Simulation summary

Compound; Space group; Case; Theory; Result
CuGaSeS; #24; -; phonons at Γ and the response to a field (r2SCAN); "static relative permittivity supplied to AMSET 10.8; effective polar optical phonon energy ħω_po 34 meV"
Be2GeO4; #14; temperature: 300, bands: hse06, carriers: electrons, doping: 19; phonons at Γ and the response to a field (r2SCAN); "static relative permittivity supplied to AMSET 6.6; effective polar optical phonon energy ħω_po 88 meV"
TlRa2NbO6; #225; temperature: 300, carriers: electrons, doping: 19; DFT (r2SCAN); "static relative permittivity supplied to AMSET 38.5; effective polar optical phonon energy ħω_po 58 meV; longitudinal modulus used as AMSET input 224 GPa"
ZnICl; P42/nmc; temperature: 300, bands: hse06, carriers: holes, doping: 19; phonons at Γ and the response to a field (r2SCAN+rVV10); "static relative permittivity supplied to AMSET 5.5; effective polar optical phonon energy ħω_po 22 meV"
CdZnTe2; #122; -; phonons at Γ and the response to a field (r2SCAN+rVV10); "static relative permittivity supplied to AMSET 10.5; effective polar optical phonon energy ħω_po 22 meV"